Simulation summary

formula	symmetry	functional	remark	result	measured
a-Fe₅₅P₁₉Co₁₈B₈	-	r2SCAN	a learned potential made the glass	vibrational contribution to the entropy at 300 K 3.16 k_B per atom; phonon zero-point energy 45.4 meV/atom	-
CuScSi₂	Cmcm	r2SCAN	-	hull distance 88 meV/atom; E_coh 4.78 eV per atom; electronic DOS g(EF) 0.18 per eV per atom; unenhanced Sommerfeld coefficient γ 1.76 mJ/(mol K²); D_calc 4.46 g/cc	-
cryolite-type sodium hexafluorogallate (Na3GaF6)	-	r2SCAN, harmonic	-	band-edge frequency ratio f_upper/f_lower of the first phononic bandgap calculated with r2SCAN (1 if no gap exists) 1.04; DFT-r2SCAN zero point energy 48.0 meV/atom; r²SCAN-calculated S_vib at 298 K 253 J/(mol K); r2SCAN harmonic volumetric specific heat at 298 K 2.963 MJ/(m³·K)	-
RhGe₂	I4/mcm	r2SCAN	-	hull distance 123 meV/atom; E_coh 4.65 eV per atom; electronic DOS g(EF) 0.35 per eV per atom; unenhanced Sommerfeld coefficient γ 2.49 mJ/(mol K²); D_calc 8.76 g/cc	-
WTi₂Si₂	P4/mbm	r2SCAN	-	hull distance 0.0 meV/atom; E_coh 6.03 eV per atom; electronic DOS g(EF) 0.31 per eV per atom; unenhanced Sommerfeld coefficient γ 3.65 mJ/(mol K²); D_calc 7.60 g/cc; energy of formation including the spin-orbit interaction -0.693 eV per atom	-
ζ-dimanganese nitride (Mn2N)	Pbcn	r2SCAN	-	phonon contribution to the entropy (T = 50 K) 3.3 J/(mol K); phonon contribution to the entropy (T = 100 K) 16.8 J/(mol K); phonon contribution to the entropy (T = 200 K) 45.9 J/(mol K); phonon contribution to the entropy (T = 298 K) 69.6 J/(mol K); phonon contribution to the entropy (T = 600 K) 117.0 J/(mol K); phonon contribution to the entropy (T = 1000 K) 154.2 J/(mol K)	-
Ba₅Te₄Se	Immm	r2SCAN+rVV10	-	phonon contribution to the entropy (T = 50 K) 98 J/(mol K); phonon contribution to the entropy (T = 100 K) 231 J/(mol K); phonon contribution to the entropy (T = 200 K) 392 J/(mol K); phonon contribution to the entropy (T = 298 K) 490 J/(mol K); phonon contribution to the entropy (T = 600 K) 663 J/(mol K); phonon contribution to the entropy (T = 1000 K) 790 J/(mol K)	-
3R-MoTe2	R3m	r2SCAN+rVV10	-	phonon contribution to the entropy (T = 50 K) 12.6 J/(mol K); phonon contribution to the entropy (T = 100 K) 37.8 J/(mol K); phonon contribution to the entropy (T = 200 K) 78.6 J/(mol K); phonon contribution to the entropy (T = 298 K) 105.9 J/(mol K); phonon contribution to the entropy (T = 600 K) 156.6 J/(mol K); phonon contribution to the entropy (T = 1000 K) 194.7 J/(mol K)	MoTe2 (P63/mmc): standard entropy 115.27 J/(mol K)